DFT results

| Formula | Symmetry | System | Functional | Median MFP of heat-carrying phonons [nm] | Median heat-carrier speed [km s⁻¹] | κ-weighted median phonon relaxation time [ps] |
|---|---|---|---|---|---|---|
| SrFe2(SO3)4 | P2/m | at 300 K | r2SCAN+U | 25 | 3.0 | 7.9 |